Task: estimate the r2SCAN result for BaBr2F8 (space group I-4).
Answer: electronic permittivity 2.53, ionic permittivity 6.43, refractive index 1.59, birefringence 0.106, reflectance below the gap 0.052 and electronic polarisability 15.1 Å³ per formula unit

Q: What does HSE06+SOC give for AlAs/ZnSe on In0.25Ga0.75As(110) (remark: this method failed a lab check: barrier for electrons)?
A: The electron barrier from the first layer into the second is -0.334 eV.

Task: estimate the r2SCAN result for PdPt (space group No. 59).
Answer: electrons per atom (filled shells, Pd 4d) 9.2, band centre from the Fermi level (filled shells, Pd 4d) -2.75 eV, electrons per atom (filled shells, Pt 5d) 8.9 and band centre from the Fermi level (filled shells, Pt 5d) -3.26 eV

Q: What does r2SCAN+SOC give for n-type carriers in SiPN3 (space group No. 4)?
A: The highest power factor over relaxation time (300 K) is 18 ×10¹⁰ W/(m K² s), the highest power factor over relaxation time (600 K) is 60 ×10¹⁰ W/(m K² s) and the highest power factor over relaxation time (900 K) is 100 ×10¹⁰ W/(m K² s).

Task: estimate the r2SCAN result for Y2Ni3Si (space group No. 194).
Answer: resistivity times mean free path along worst axis 24.6 ×10⁻¹⁶ Ω m²

Q: What does r2SCAN+rVV10 give for BeCdSn2As4 (space group No. 82)?
A: The gap slope with pressure is 57.0 meV/GPa, the theoretical gap slope with log volume is -3.62 eV, the theoretical least direct gap slope with log volume is -3.62 eV and the hydrostatic bulk modulus is 63.6 GPa.

Q: What does PBEsol give for SrFeCr2O8 (space group P-3m1) (+2% uniaxial strain along [11-20], other dimensions held)?
A: The density of states within about 0.4 eV of the Fermi level is 0.262 states/eV per atom, the spin polarisation near the Fermi level is -97.89 %, the largest spin moment on one atom is 3.438 μB, the energy relative to the unstrained cell is 2.328 meV/atom and the uniaxial stress, positive in tension is 2.579 GPa.

Q: What does r2SCAN shifted to the HSE06 gap give for Ag2ScO4 (space group C2/c)?
A: The refractive index at long wavelengths is 3.12, the electronic permittivity is 9.72, the refractive index at 589 nm is 2.10, the birefringence at long wavelengths is 0.261, the birefringence at 589 nm is 1.965 and the onset of direct absorption at 1 per μm is 1.56 eV.

Task: estimate the r2SCAN result for the Li2CoGeS4(011) surface (space group No. 7) (terminated by a half-occupied layer of Li, with S beneath, from the bulk band edges).
Answer: surface electron affinity 4.37 eV

Q: What does rVV10 give for AlGaO2Cl2 (space group Pmm2) (remark: without LO-TO splitting)?
A: The highest zone-center phonon is 738 cm-1.

Task: estimate the HSE06+SOC result for n-type carriers in CuScSb2S5 (space group No. 36).
Answer: Seebeck coefficient at 600 K (doping 1e+18 per cm³) -482 μV/K, Seebeck coefficient at 600 K (doping 1e+19 per cm³) -288 μV/K, Seebeck coefficient at 600 K (doping 1e+20 per cm³) -130 μV/K and Seebeck coefficient at 600 K (doping 1e+21 per cm³) -61 μV/K

Task: estimate the r2SCAN+U result for SrMg30TiO32 (space group No. 123).
Answer: other spins edge below the valence band top 3.99 eV and other spins edge above the conduction band bottom 0.04 eV

Q: What does r2SCAN+rVV10 give for SnSbAsSe (space group R3m)?
A: The hole mass (in the ab plane) is 3.5 m_e and the hole mass (along c) is 0.23 m_e.

Q: What does r2SCAN give for HoPtSn (space group No. 189)?
A: The colour CIELAB (L*) is 76, the colour CIELAB (a*) is 1, the colour CIELAB (b*) is 7 and the colour CIELAB (C*) is 7.

Task: estimate the r2SCAN shifted to the HSE06 gap result for PbZn4SiTeO10 (space group No. 62).
Answer: refractive index at long wavelengths 1.92, electronic permittivity 3.70, refractive index at 589 nm 1.96, birefringence at long wavelengths 0.012, birefringence at 589 nm 0.013 and Abbe number 31

Task: estimate the r2SCAN result for BaYAuS3 (space group Cmcm).
Answer: formation energy -1.84 eV/atom

Q: What does r2SCAN give for Sr2RhZn3Ge4 (space group No. 115)?
A: The states at the Fermi level is 0.46 per eV per atom.

Q: What does r2SCAN+rVV10 give for Sn2TeSe3 (space group Pmn21)?
A: The volume is 27.8 Å³/atom.

Q: What does r2SCAN give for Zr3Cu2AuAl3 (space group No. 189)?
A: The shear modulus is 77.4 GPa, the Young's modulus is 195 GPa, the Poisson ratio is 0.26, the density is 7.27 g/cm³, the hydrostatic bulk modulus is 135 GPa and the universal anisotropy index is 0.30.

Task: estimate the r2SCAN result for G-phase Ta6Co16Ge7.
Answer: mean Bader basin volume (Ta) 15.0 Å³, mean Bader basin volume (Co) 11.5 Å³ and mean Bader basin volume (Ge) 12.8 Å³

Task: estimate the r2SCAN result for La2Ir2Ge2C (space group C2/m).
Answer: elastic constant (C46) 6.4 GPa

Task: estimate the r2SCAN+rVV10 result for BaO(100) on a FeS2(100) substrate.
Answer: work of separation 0.509 J/m², shortest distance across 3.38 Å and interface dipole -1.11 eV

Task: estimate the r2SCAN result for BaNd2O4 (space group Pnma).
Answer: volume 17.2 Å³/atom

Task: estimate the perturbation theory (r2SCAN) result for BiInS3 (space group Pnma) (temperature: 600, bands: hse06, carriers: electrons, doping: 19).
Answer: electronic permittivity, as AMSET was given it 8.8